Simulation summary

At the PBEsol+D3 level, Ag₂GaBS₄ (I-4) shows a conventional cell volume (Z = 2) of 289.7 Å³ and a volume per atom of 18.11 Å³.

At the r2SCAN meta-GGA level, rock-salt yttrium antimonide (Fm-3m) shows a conventional cell volume (Z = 4) of 239.7 Å³.